formula  symmetry  method  result
LiAcSb2Se  P4/nmm  GGA-PBEsol  unit cell volume 260.4 Å³; number of atoms in the cell 10
HfTiN  Pm  GGA-PBEsol  unit cell volume (12 atoms) 162.5 Å³
Cd3B2Sn3C2  P-6m2  PET-MAD-S 1.6 (machine-learned potential)  unit cell volume (10 atoms) 177.0 Å³; volume per atom 17.70 Å³
BaPt3GeSi  Cmcm  r2SCAN meta-GGA  unit cell volume 534.5 Å³; number of atoms in the cell 24; volume per atom 22.27 Å³
NaBiTi2O6 (sodium bismuth titanate)  R3  MACE-MPA-0 (machine-learned potential)  unit cell volume (hexagonal axes) 363.4 Å³; number of atoms in the cell 30; volume per atom 12.12 Å³
anti-Ruddlesden-Popper Ba4Sb2O  -  r2SCAN meta-GGA  unit cell volume (Z = 2) 511.0 Å³
MgRuAlB6  Pbam  r2SCAN meta-GGA  unit cell volume 325.1 Å³; number of atoms in the cell 36
TaP  P-6m2  GGA-PBEsol  unit cell volume 30.99 Å³; number of formula units Z 1; volume per atom 15.50 Å³
olivine NaYGeO4  -  r2SCAN meta-GGA  unit cell volume 387.0 Å³; number of atoms in the cell 28; volume per atom 13.82 Å³
Nb3Co2Rh  Cm  GGA-PBEsol  unit cell volume (24 atoms) 341.5 Å³
BeAl2SiN4  I-4  HSE06 hybrid DFT  unit cell volume (16 atoms) 149.0 Å³
InAlP2  P-4m2  PET-OMat-S+D3(BJ) (machine-learned potential)  unit cell volume 90.78 Å³; number of formula units Z 1
PAsO4  Pnma  r2SCAN+D3(BJ)  unit cell volume (24 atoms) 297.3 Å³
Sc5Sb4Se  Immm  r2SCAN+rVV10  unit cell volume 484.2 Å³; number of atoms in the cell 20
Pd3PAs  Pmm2  GGA-PBE  unit cell volume 93.87 Å³; number of atoms in the cell 5
Lu4InGaN6  P2/m  HSE06 hybrid DFT  unit cell volume 151.4 Å³; number of formula units Z 1